Calculated properties

With DFT-PBEsol, we obtain for Ni8Mg [I4/mmm] a polycrystalline transverse sound velocity of 3.308 km/s and an elastic-constant Debye temperature TD of 495.3 K. Calculations on Ba2PdNiSb2 [P-6m2] with DFT-r2SCAN yield a polycrystalline transverse sound velocity of 1.885 km/s and an elastic-constant Debye temperature TD of 203.8 K.